Simulation summary

[r²SCAN] monoclinic In2MoO6 in P2/c: cell volume V = 442.8 Å³, number of atoms in the cell = 36
[PBEsol] chalcopyrite CuInTe2: unit-cell volume = 471.2 Å³, number of formula units Z = 4
[r2SCAN+rVV10] hexagonal CsNpSe2 in P63/mmc: volume of the unit cell (8 atoms) = 271.1 Å³, volume per atom = 33.89 Å³
[PET-OMAD-S (machine-learned potential)] Pd2Au3Ag in C2/m: unit cell volume (12 atoms) = 192.2 Å³, volume per atom = 16.01 Å³